PET-OMat-S (machine-learned potential) gives AgCuY in #63 a volume of the conventional unit cell (Z = 4) of 239.7 Å³.
r²SCAN+rVV10 predicts that antiperovskite AlY3C has a volume of the conventional unit cell of 115.9 Å³, a number of formula units Z of 1 and a volume per atom of 23.18 Å³.